Task: estimate the r2SCAN meta-GGA result for rock salt cobalt(II) oxide.
Answer: magnetic moment 0.00 μB/formula unit

Task: estimate the PW91 result for MnFeNi2 intermetallic (space group Pmmm) (remark: another spin order may be lower).
Answer: total magnetic moment 7.66 μB per formula unit

Task: estimate the v2-sregTM result for Ga2MnSbO8 (space group Cmmm).
Answer: magnetic moment 2.03 μB per formula unit

Task: estimate the HSE12s result for Zr2Ti2CoIrSi4 (space group C222) (remark: another spin order may be lower).
Answer: net moment per formula unit 2.30 μB

Q: What does WC give for FeCo3 intermetallic (space group P4/mmm)?
A: The net magnetic moment per formula unit is 7.41 μB.

Task: estimate the r²SCAN+rVV10 result for Hg3SiS2F6 (space group P-3m1).
Answer: net moment 0.00 μB per formula unit

Task: estimate the r2SCAN meta-GGA result for vanadium cobalt silicide (V5Co6Si) (space group Cmmm) (remark: another spin order may be lower).
Answer: magnetic moment 10.91 μB per formula unit

Task: estimate the r2SCAN meta-GGA result for CoCuGa (space group P2/m).
Answer: total spin moment per formula unit 0.00 μB

Task: estimate the r2SCAN meta-GGA result for TiNbMo (space group I4mm).
Answer: net moment 0.00 μB/formula unit

Task: estimate the r2SCAN meta-GGA result for scandium aluminum titanium oxide (ScAlTiO5) (space group Pnma).
Answer: magnetic moment 0.00 μB/formula unit

Q: What does WC give for CsCl-type AuTm (remark: other calculations of this phase find no net moment)?
A: The magnetic moment is 1.3 μB/formula unit.

Task: estimate the HSE12s result for lithium ruthenium oxide (Li5RuO4) (space group C2/m) (remark: other calculations of this phase find no net moment).
Answer: total magnetic moment 3.0 μB per formula unit

Task: estimate the DFT-LDA result for L12 FePd3.
Answer: net moment per formula unit 4.27 μB

Task: estimate the DFT (PBE) result for cubic Heusler GaMnNi2.
Answer: total magnetic moment 4.06 μB per formula unit

Task: estimate the r²SCAN+rVV10 result for AlSiTe (space group R-3m).
Answer: net magnetic moment per formula unit 0.00 μB

Task: estimate the HSE06 hybrid DFT result for Mn2IrPtSn2 (space group P-4m2) (remark: doubtful; another spin order may be lower).
Answer: net moment 8.56 μB per formula unit

Task: estimate the r2SCAN meta-GGA result for La4Cu3Si3I (space group P-6m2) (remark: the magnetic order is undecided).
Answer: total spin moment 1.22 μB/formula unit

Task: estimate the r2SCAN meta-GGA result for calcium palladium antimonide (Ca3Pd13Sb2) (space group I4/mmm).
Answer: magnetic moment 0.00 μB/formula unit

Task: estimate the r²SCAN+rVV10 result for MoRbO2F3 (space group Imma).
Answer: magnetic moment 0.00 μB per formula unit

Task: estimate the r2SCAN meta-GGA result for nickel platinum phosphide (Ni4Pt2P) (space group P4/mmm).
Answer: magnetic moment per formula unit 0.00 μB

Task: estimate the HSE06 hybrid DFT result for barium actinium oxide (BaAc2O4) (space group I-42d).
Answer: magnetic moment 0.00 μB/formula unit

Q: What does r2SCAN meta-GGA give for Fe2Ni (space group P-3m1)?
A: The net magnetic moment is 6.40 μB per formula unit.

Q: What does DFT-LDA give for CoNiCu2 intermetallic (space group P3m1) (remark: another spin order may be lower)?
A: The net moment per formula unit is 2.19 μB.

Q: What does r2SCAN meta-GGA give for L11 NiCu (space group R-3m) (remark: doubtful)?
A: The total magnetic moment per formula unit is 0.29 μB.

Q: What does r²SCAN+rVV10 give for Rb2CdCl4 (rubidium tetrachlorocadmate) (space group I4/mmm)?
A: The magnetic moment per formula unit is 0.00 μB.

Task: estimate the r²SCAN+rVV10 result for NaOH (sodium hydroxide) (space group R3m).
Answer: net moment 0.00 μB/formula unit

Q: What does r2SCAN meta-GGA give for CuLi2GeO4 (space group P4/nmm)?
A: The total magnetic moment is 0.00 μB/formula unit.

Q: What does r2SCAN meta-GGA give for V2Rh3Cu intermetallic (space group Cmmm)?
A: The magnetic moment is 0.00 μB per formula unit.

Q: What does r2SCAN meta-GGA give for CeWO4 (space group C2/c)?
A: The net magnetic moment is 0.15 μB/formula unit.

Task: estimate the DFT (PBEsol) result for Cu5Fe intermetallic (space group Cmmm) (remark: another spin order may be lower).
Answer: net moment 2.70 μB/formula unit

Q: What does r²SCAN+rVV10 give for lanthanum sulfide (La4S3) (space group R-3m)?
A: The total magnetic moment is 0.00 μB/formula unit.

Q: What does r2SCAN meta-GGA give for K5Hf12N18 (space group P2/m)?
A: The net moment is 0.00 μB/formula unit.